Calculated properties

| Compound | Space group | Method | Remark | Result | experiment |
|---|---|---|---|---|---|
| non-crystalline SiAlOxNy (Si:Al = 90:10, O:N = 10:90) | - | r2SCAN+rVV10 | a learned potential made the glass | vibrational entropy at 300 K 1.23 k_B per atom; phonon zero-point energy 110 meV/atom | - |
| tetragonal NbV3W4 | No. 123 | DFT-r2SCAN | - | energy above the convex hull 56 meV/atom; atomisation energy per atom 6.58 eV/atom; density of states at the Fermi level 0.77 per eV per atom; Sommerfeld constant without mass enhancement 14.64 mJ/(mol K²); crystal density 13.55 g/cm^3; formation energy with SOC -0.025 eV/atom | - |
| monoclinic GeP | - | r2SCAN+rVV10 | - | phonon entropy at 50 K 5.0 J/(mol K); phonon entropy at 100 K 15.8 J/(mol K); phonon entropy at 200 K 37.0 J/(mol K); phonon entropy at 298 K 53.4 J/(mol K); phonon entropy at 600 K 86.0 J/(mol K); phonon entropy at 1000 K 110.8 J/(mol K) | standard entropy = 63 J/(mol K) (298.15 K) |
| tetragonal Sc4Pd3Ag | No. 123 | DFT-r2SCAN | - | energy above the convex hull 8 meV/atom; atomisation energy per atom 4.65 eV/atom; density of states at the Fermi level 0.66 per eV per atom; Sommerfeld constant without mass enhancement 12.40 mJ/(mol K²); crystal density 6.87 g/cm^3 | - |